First-principles data

Within r²SCAN+rVV10, AuScTe3 (space group Pnma) is found to have a formation energy of -0.68 eV/atom. Within BEEF-vdW, TaWS₂Te₂ (space group P3m1, No. 156) is found to have a formation energy of -0.49 eV/atom. Within r²SCAN+rVV10, Y3ZnC3 (space group Pmma) is found to have a formation energy of -0.45 eV/atom. Within DFT-HSE06, YCuSn (space group P6₃mc, No. 186) is found to have a formation energy of -0.73 eV/atom. Ca2Pd6Sb (space group C2/m) was studied in DFT-r2SCAN, where its formation energy equals -0.64 eV/atom. AlAgCu4 (space group F-43m) was studied in DFT-r2SCAN, where its formation energy equals 0.00 eV/atom. Within WC, A15 Mo₃Si (space group Pm3̄n, No. 223) is found to have a formation energy of -0.35 eV/atom. When it is measured, the formation enthalpy is -116.5 kJ/mol, or -0.3019 eV/atom (cubic). Cr₂WF₈ (space group P1̄, No. 2) was studied in r²SCAN+U, where its formation energy equals -2.63 eV/atom. Within DFT-r2SCAN, ZrSnSe2Te2 (space group P-3m1) (remark: doubtful: it includes the strain energy of another functional's geometry) is found to have a formation energy of -0.82 eV/atom. Within MS-PBEl, AuAg₂ (space group Immm, No. 71) is found to have a formation energy of -0.06 eV/atom. Ba₂AuSi₃ (space group Fddd, No. 70) was studied in DFT-r2SCAN, where its formation energy equals -0.66 eV/atom. TiNi (space group P31m, No. 157) was studied in DFT-r2SCAN, where its formation energy equals -0.37 eV/atom. In the lab, TiNi (B2, Pm-3m) shows a formation enthalpy of -67.7 kJ/mol (298.15 K, calorimetry).